compound; symmetry; theory; magnetic moment on the iron atom [Bohr magnetons]; magnetic moment on the copper atom [Bohr magnetons]
orthorhombic CuPd6Fe2; No. 69; DFT (r2SCAN); 3.50; 0.09